Calculated properties

r2SCAN run on TaWN [P4/nmm, tetragonal] finished: cell volume V (Z = 2) = 74.52 Å³, volume per atom = 12.42 Å³